Within rVV10, triclinic ZrS$_2$Br$_2$ [P$\bar{1}$] is found to have an atomic volume of 26.6 Å³/atom.

Within r2SCAN+rVV10 and r2SCAN, In2AsP [I-42d] (remark: signs depend on the cell's orientation) is found to have a piezoelectric stress coefficient e$_{14}$ of 0.02 C m⁻² and a piezoelectric stress coefficient e$_{36}$ of 0.02 C m⁻².

Within r2SCAN, orthorhombic KBeAs [Pnma] is found to have a total magnetic moment per atom of 0.00 μB/atom.

Fe2Co2Ni3 [C2/m] was studied in r2SCAN with spin–orbit coupling, where its magnetic polarization J (spin only) equals 1.73 T.

Within r2SCAN+rVV10, tetragonal LuFeNO [P4/mmm] is found to have a total magnetic moment per atom of 1.00 μB/atom.

CaAlSiO4(OH) [P212121] was studied in r2SCAN with spin–orbit coupling, where its valence-band spin splitting Δ$_v$ equals 2 meV and its conduction band spin-splitting energy equals 0.00 meV.

Within PBE0, rutile germanium(IV) oxide is found to have an incompressibility of 255 GPa. Experiment gives it a bulk modulus of 257.6 GPa (rutile, ultrasonics).

orthorhombic Sm$_3$Co$_3$Ga [Cmcm] was studied in r2SCAN, where its samarium 5d occupation number per atom equals 2.3, its DOS-weighted average of E − E$_F$ over occupied Sm 5d states equals -1.97 eV, its cobalt 3d occupation number per atom equals 7.8, its DOS-weighted average of E − E$_F$ over occupied Co 3d states equals -2.17 eV, its gallium 4s occupation number per atom equals 1.2 and its DOS-weighted average of E − E$_F$ over occupied Ga 4s states equals -6.89 eV.

rhombohedral Mg$_2$Zn$_3$Ge [R$\bar{3}$m] was studied in r2SCAN, where its Zn 3d contribution to N(E$_F$) in states per eV per Zn atom equals 0.008, its Ge 4s contribution to N(E$_F$) in states per eV per Ge atom equals 0.039 and its Ge 4p contribution to N(E$_F$) in states per eV per Ge atom equals 0.38.

Li on Ta's site in beta-Li3TaO4 [C2/c] (in the growth that favours it most) was studied in r2SCAN with HSE06 band edges, where its defect formation energy at the valence band maximum (q = +3) equals 1.14 eV, its defect formation energy at the valence band maximum (q = +2) equals 1.99 eV, its defect formation energy at the valence band maximum (q = +1) equals 3.26 eV, its defect formation energy at the valence band maximum (q = -1) equals 5.89 eV, its defect formation energy at the valence band maximum (q = -2) equals 8.41 eV and its defect formation energy at the valence band maximum (q = -3) equals 11.30 eV.

KAgBr4 [C2/c] was studied in r2SCAN+rVV10, where its E above hull equals 53 meV atom⁻¹, its cohesion energy equals 2.46 eV per atom and its density ρ equals 4.20 g/cc.

RuSn on top of a-SiO$_2$ was studied in r2SCAN with HSE06 band edges (remark: a learned potential made the glass; doubtful), where its Schottky barrier height for holes equals 4.87 eV.